Calculated properties

rhombohedral RbLuV2O7 in R3, rhombohedral was studied in r2SCAN, where its total magnetic moment equals 0.00 μB per formula unit.
Within r2SCAN, monoclinic NaMnH3 in C2/m, monoclinic is found to have a total spin moment per formula unit of 0.00 μB.
Within r2SCAN, orthorhombic LiGeAsTe in Pca2_1, orthorhombic is found to have a net magnetic moment of 0.00 μB/formula unit.
orthorhombic Mg2MnH7 in Fmm2, orthorhombic was studied in PBE, where its total spin moment per formula unit equals 0.00 μB.
L12 Ni3Si was studied in LDA, where its net moment per formula unit equals 0.00 μB.
Within r2SCAN, orthorhombic Sc6Rh2Zn in Immm, orthorhombic is found to have a total magnetic moment of 0.00 μB/formula unit.
Within r2SCAN, O3-NaVO2 (remark: the magnetic order is undecided) is found to have a magnetic moment of 0.00 μB/formula unit.
Within rev-vdW-DF2, beta-H2NiO2 (remark: other calculations of this phase find no net moment) is found to have a magnetic moment of 2.0 μB per formula unit.
rhombohedral Cs2CeNp3O12 in R-3m, rhombohedral was studied in r2SCAN, where its net magnetic moment equals 1.00 μB/formula unit.
Within LAK, CuNiCl4 in Cmmm (remark: another spin order may be lower) is found to have a total spin moment of 1.94 μB per formula unit.
orthorhombic Ca2Fe2O5 in Pnma, orthorhombic was studied in revPBE (remark: in its own antiferromagnetic order), where its total magnetic moment equals 0.00 μB/formula unit.
Within r2SCAN+U, Ba3CoPu2O9 in P-3m1 is found to have a net magnetic moment of 0.00 μB per formula unit.
Ag2HgCd2 in I4/mmm was studied in r2SCAN+rVV10, where its magnetic moment equals 0.00 μB per formula unit.
cubic Mn3Ga in Fm-3m, cubic was studied in vdW-DF-cx (remark: not the ground state), where its net moment equals 6.60 μB/formula unit.
monoclinic LiYb2Cl5 in C2/c, monoclinic was studied in r2SCAN, where its magnetic moment equals 0.00 μB per formula unit.
Within r2SCAN+rVV10, K2CaPbO4 in P2/c is found to have a net moment of 0.00 μB per formula unit.